First-principles data

Task: estimate the r2SCAN+rVV10 result for C11H16Cu3N6OS3 [P-1].
Answer: nearest-neighbour C–H distance 1.09 angstrom, nearest-neighbour C–N distance 1.17 angstrom, nearest-neighbour O–N distance 1.30 angstrom, nearest-neighbour C–S distance 1.64 angstrom, nearest-neighbour Cu–N distance 1.85 angstrom and nearest-neighbour Cu–O distance 1.91 angstrom

Q: What does r²SCAN give for CrGe3Pt4Sr2 [P-4m2]?
A: The nearest-neighbour Pt–Ge distance is 2.50 angstrom, the nearest-neighbour Cr–Pt distance is 2.57 angstrom and the nearest-neighbour Sr–Pt distance is 3.29 angstrom.

Task: estimate the r²SCAN result for GaIrNi [Cm].
Answer: nearest-neighbour Ni–Ga distance 2.49 angstrom, nearest-neighbour Ir–Ga distance 2.51 angstrom and distance between nearest nickel atoms 2.51 angstrom

Q: What does r2SCAN+U give for CaNiO7P2 [P21/c]?
A: The nearest-neighbour P–O distance is 1.51 angstrom, the nearest-neighbour Ni–O distance is 2.03 angstrom and the nearest-neighbour Ca–O distance is 2.29 angstrom.

Task: estimate the r2SCAN+rVV10 result for C6H12N6O10Zn [P-1].
Answer: nearest-neighbour O–H distance 0.97 angstrom, nearest-neighbour C–H distance 1.08 angstrom, nearest-neighbour O–N distance 1.24 angstrom, nearest-neighbour C–N distance 1.31 angstrom, distance between nearest carbon atoms 1.39 angstrom and nearest-neighbour Zn–N distance 2.06 angstrom

Task: estimate the r²SCAN result for Pt2Sr5Zn5 [C2/m].
Answer: nearest-neighbour Pt–Zn distance 2.54 angstrom, distance between nearest zinc atoms 2.86 angstrom, nearest-neighbour Sr–Pt distance 3.16 angstrom and nearest-neighbour Sr–Zn distance 3.19 angstrom

Q: What does r²SCAN give for Re24Ti5 [I-43m]?
A: The distance between nearest rhenium atoms is 2.48 angstrom and the nearest-neighbour Ti–Re distance is 2.70 angstrom.

Q: What does r²SCAN give for Al2Mn2Rh2TaTi [P-4m2]?
A: The nearest-neighbour Rh–Al distance is 2.59 angstrom, the nearest-neighbour Ti–Rh distance is 2.59 angstrom, the nearest-neighbour Mn–Al distance is 2.60 angstrom, the nearest-neighbour Ti–Mn distance is 2.60 angstrom and the nearest-neighbour Ta–Mn distance is 2.62 angstrom.